First-principles data

* LaMnGe (P4/nmm), (001) surface: DFT-r2SCAN surface energy σ 0.69 J/m²
* Cu3 Zr1 (P63/mmc), (0001) slab, 8.4 Å thin film: SevenNet-l3i5 (machine-learned potential) surface energy σ 1.43 J/m²
* ZnMnCl4 (P21/c), (001) surface: r2SCAN+U+rVV10 surface energy σ 0.23 J/m²
* Ca1 Ir1 Zn3 (P4/nmm), (100) slab, top layer half a plane of Zn, then CaIrZn: DFT-r2SCAN surface energy σ 1.02 J/m²